| Compound | Space group | Theory | Remark | Highest optical phonon frequency at Γ [1/cm] |
|---|---|---|---|---|
| InSrBa2 | P4/mmm, #123 | rev-vdW-DF2 | without LO-TO splitting | 93 |